[r²SCAN] Sr2YbTaO6 [P21/c]: cell volume per atom = 13.8 Å³/atom
[PBE] PtPdSi2 [Pmn21, no. 31], uniaxially strained by +1% along [010]: cell volume per atom = 15.3 Å³/atom
[PBEsol] GaAlN2 [R-3m, no. 166], uniaxially strained by +1.6% along [0001]: cell volume per atom = 9.0 Å³/atom
[r2SCAN+rVV10] Y8C6I9 [C2/m, no. 12]: cell volume per atom = 26.5 Å³/atom